Calculated properties

Formula & Space group & Functional & Remark & Net moment per formula unit [μB] \\
\hline
TiHfZn4 & F-43m & r²SCAN-L & - & 2.37 \\
PtSi$_2$ & Cmce, orthorhombic & r²SCAN & - & 0.00 \\
Sc$_6$Ru$_5$Ag & Immm, orthorhombic & r²SCAN & - & 0.00 \\
MnO(OH)$_2$ & P$\bar{1}$, triclinic & r²SCAN+U & - & 0.00 \\
transjordanite (Ni$_2$P) & - & HSE06+D3 & - & 0.00 \\
InFe$_5$S$_8$ & C2/m, monoclinic & HSE06 & doubtful; another spin order may be lower & 1.00 \\
PtNiF2 & R-3m & LDA & - & 1.99 \\
Hg$_2$O & P2$_1$/c, monoclinic & r²SCAN+rVV10 & - & 0.00 \\
Li2EuGeS4 & I-42m & vdW-DF-cx & - & 6.99 \\
Fe$_2$Ge & Cmcm, orthorhombic & r²SCAN & the magnetic order is undecided & 0.00 \\
SrMnCl$_4$ & P2/m, monoclinic & PBEsol & another spin order may be lower & 5.00 \\
ZrVF$_6$ & Fm$\bar{3}$m, cubic & r²SCAN & other calculations of this phase find no net moment & 3.00 \\
LiCuCrO$_4$ & I$\bar{4}$, tetragonal & r²SCAN & - & 0.00 \\
Y$_3$NiHfN$_5$ & P$\bar{1}$, triclinic & r²SCAN & - & 0.00 \\
HfZr$_5$N$_5$ & C2/m, monoclinic & OFR2 & - & 0.00 \\
BeScAlS$_4$ & Pnma, orthorhombic & r²SCANh & - & 0.00 \\